Al6B4Cu2O17 (Cm, No. 8)
functional: r2SCAN+U
Λ_50 (r2SCAN+U phonon BTE, 300 K): 49.8 nm
Γ_4ph/Γ_total of heat-carrying phonons at room temperature (r2SCAN+U, BTE): 8.6 %

CoO5Ti2 (Cmcm, No. 63)
functional: r2SCAN+U
Λ_50 (r2SCAN+U phonon BTE, 300 K): 57.4 nm
Γ_4ph/Γ_total of heat-carrying phonons at room temperature (r2SCAN+U, BTE): 7.6 %
κ_L/κ_L,bulk for 50 nm grains at room temperature (r2SCAN+U): 51.9 %